| Formula | Symmetry | Method | Acoustic phonons' share of the electrons' resistance, to the nearest 5% [%] | Momentum relaxation time of electrons [fs] | Electron mobility from full matrix elements, along the best axis [cm²/(V s)] | Size of the Seebeck coefficient with 10¹⁸ electrons per cm³, by that model [μV/K] | Electrons' density-of-states mass on HSE06's bands [mₑ] | Weighted electron mobility, the mobility times the density-of-states mass to the power 3/2 [cm²/(V s)] |
|---|---|---|---|---|---|---|---|---|
| yttrium(III) telluride | Immm, No. 71 | PBEsol, with HSE06's band energies | 5 | 25 | 210 | 370 | 0.42 | 39 |